DFT results

crystal  space group  theory  colour CIELAB (L*)  colour CIELAB (a*)  colour CIELAB (b*)  colour CIELAB (C*)
Y4GeTe4  No. 12  r²SCAN+rVV10  66  1  2  2